Calculations on rhombohedral CaZrPI (space group R3m) with sX-LDA yield a mean Fermi velocity ⟨vF⟩ of 1.595 10⁵ m/s.